Calculated properties

According to r²SCAN+rVV10, Ba2HgS5 (Pnma) has an electric field gradient V_zz at Ba of -5.00 ×10²¹ V/m², a Ba-site field-gradient asymmetry parameter of 0.50, an absolute value of the nuclear quadrupole coupling constant of barium of 28.6 MHz and a highest ν_NQR(Ba) of 14.9 MHz. At the r2SCAN level, orthorhombic Ga1 Sc6 Zn5 (Cmmm, no. 65) shows an electric field gradient V_zz at Ga of -0.21 ×10²¹ V/m², a Ga-site field-gradient asymmetry parameter of 0.79, an absolute value of the nuclear quadrupole coupling constant of gallium of 0.889 MHz and a highest ν_NQR(Ga) of 0.489 MHz. According to r²SCAN+rVV10, monoclinic O2 Rb2 S2 U1 (C2/m, no. 12) has an electric field gradient V_zz at O of 0.92 ×10²¹ V/m², an O-site field-gradient asymmetry parameter of 0.76, an absolute value of the nuclear quadrupole coupling constant of oxygen of 0.572 MHz, a highest ν_NQR(O) of 0.157 MHz, an electric field gradient V_zz at S of -4.94 ×10²¹ V/m² and a S-site field-gradient asymmetry parameter of 0.07. At the r²SCAN+rVV10 level, rhombohedral H1 Si3 (R-3m, no. 166) shows an electric field gradient V_zz at H of 1.38 ×10²¹ V/m², a H-site field-gradient asymmetry parameter of 0.00, an absolute value of the nuclear quadrupole coupling constant of hydrogen of 0.095 MHz and a highest ν_NQR(H) of 0.071 MHz.